DFT results

DFT-r2SCAN predicts that the (10-17) ilmenite-type LiNbO3 surface (O termination above half a plane of Li, O and Nb2O2) has an outward shift δz of outer O atoms with respect to mid-slab of -0.08 Å.
DFT-r2SCAN predicts that the (001) FeSbTe surface in No. 14 (SbTe termination above 2 Fe) has an outward shift δz of outer Te atoms with respect to mid-slab of 0.20 Å and an outward shift δz of outer Sb atoms with respect to mid-slab of 0.06 Å.
DFT-r2SCAN predicts that the (010) facet of Na3Th(PO4)(P2O7) in No. 2 (O termination above half a plane of Na and O) has an outward shift δz of outer O atoms with respect to mid-slab of -0.26 Å.
r2SCAN+rVV10 gives the (001) surface of VF5 in Pnma (ending in half a plane of F over F) an outward shift δz of outer F atoms with respect to mid-slab of -0.16 Å.
r2SCAN+rVV10 predicts that the (10-3) K2NdP2S7 surface in No. 14 (KS (out of K4S8) termination above half a plane of S, PS, Nd, P, half a plane of S, K3S7 (out of K4S8) and 2 S) has an outward shift δz of outer S atoms with respect to mid-slab of -0.13 Å and an outward shift δz of outer K atoms with respect to mid-slab of -0.42 Å.
DFT-r2SCAN predicts that the (100) CsCl-type FeRh surface (half a plane of Fe termination above Rh) has an outward shift δz of outer Fe atoms with respect to mid-slab of -0.13 Å.
r2SCAN+rVV10 predicts that the (10-1) Ba2SiTe4 surface in No. 11 (Ba termination above Te) has an outward shift δz of outer Ba atoms with respect to mid-slab of -0.34 Å.
r2SCAN+rVV10 predicts that the (112) ordered Mg0.5Zn0.5Se surface in No. 115 (MgZnSe2 termination above MgZnSe2) has an outward shift δz of outer Se atoms with respect to mid-slab of 0.15 Å, an outward shift δz of outer Mg atoms with respect to mid-slab of -0.40 Å and an outward shift δz of outer Zn atoms with respect to mid-slab of -0.50 Å.
r2SCAN+rVV10 gives the (110) surface of Cu2MgSiTe4 in I-42m (ending in half a plane of Cu over Te) an outward shift δz of outer Cu atoms with respect to mid-slab of -0.69 Å.
DFT-r2SCAN predicts that the (10-12) Mg2ZnO3 surface in No. 164 (Mg2ZnO3 termination above Mg2ZnO3) has an outward shift δz of outer O atoms with respect to mid-slab of 0.02 Å, an outward shift δz of outer Mg atoms with respect to mid-slab of -0.03 Å and an outward shift δz of outer Zn atoms with respect to mid-slab of -0.02 Å.
DFT-r2SCAN gives the (211) surface of Ta3Ga2 in P4/mbm (ending in half a plane of Ta over Ta and 2 Ga) an outward shift δz of outer Ta atoms with respect to mid-slab of -0.46 Å.
DFT-r2SCAN predicts that the (0001) Al6Ge5 surface in No. 167 (Ge termination above 3 Al) has an outward shift δz of outer Ge atoms with respect to mid-slab of 0.65 Å.
DFT-r2SCAN predicts that the (001) ordered W0.25Mo0.75 surface in No. 63 (WMo3 termination above WMo3) has an outward shift δz of outer W atoms with respect to mid-slab of -0.12 Å and an outward shift δz of outer Mo atoms with respect to mid-slab of -0.08 Å.
DFT-r2SCAN predicts that the (0001) Hf6FeGa2 surface in No. 189 (half a plane of Hf3Fe termination above Hf3Ga2) has an outward shift δz of outer Hf atoms with respect to mid-slab of -0.25 Å and an outward shift δz of outer Fe atoms with respect to mid-slab of -0.05 Å.
DFT-r2SCAN gives the (110) MnPtSb surface in No. 216 (MnPtSb termination above MnPtSb) an outward shift δz of outer Mn atoms with respect to mid-slab of -0.12 Å, an outward shift δz of outer Pt atoms with respect to mid-slab of -0.18 Å and an outward shift δz of outer Sb atoms with respect to mid-slab of 0.16 Å.
r2SCAN+rVV10 gives the (0001) surface of CsEuS2 in R-3m (ending in half a plane of Cs over S) an outward shift δz of outer Cs atoms with respect to mid-slab of -0.32 Å.
DFT-r2SCAN predicts that the (100) La4ZnIn3 surface in No. 123 (half a plane of La termination above ZnIn3) has an outward shift δz of outer La atoms with respect to mid-slab of -0.30 Å.
DFT-r2SCAN gives the (101) surface of Zr5AlSn2 in I4/mcm (ending in Zr over Sn) an outward shift δz of outer Zr atoms with respect to mid-slab of -0.31 Å.
DFT-r2SCAN predicts that the (010) MnFeAl2 surface in No. 47 (half a plane of Al termination above MnFe) has an outward shift δz of outer Al atoms with respect to mid-slab of -0.12 Å.
DFT-r2SCAN predicts that the (11-22) BaPtTeO6 surface in No. 149 (O termination above 2 O) has an outward shift δz of outer O atoms with respect to mid-slab of -0.34 Å.
DFT-r2SCAN gives the (112) PbZrO4 surface in No. 88 (2 O termination above O) an outward shift δz of outer O atoms with respect to mid-slab of -0.03 Å.
DFT-r2SCAN predicts that the (111) La3TlC surface in No. 221 (half a plane of C termination above La3Tl) has an outward shift δz of outer C atoms with respect to mid-slab of -2.08 Å.
DFT-r2SCAN gives the (10-10) 6H-Ba4Ta2O9 surface in No. 176 (2 Ba (out of Ba2Ta2) termination above 2 O, O, O, 2 Ta (out of Ba2Ta2) and 2 O) an outward shift δz of outer Ba atoms with respect to mid-slab of -0.24 Å.
DFT-r2SCAN gives the (110) surface of MgAl7 in Fm-3m (ending in half a plane of Al over MgAl3) an outward shift δz of outer Al atoms with respect to mid-slab of -0.10 Å.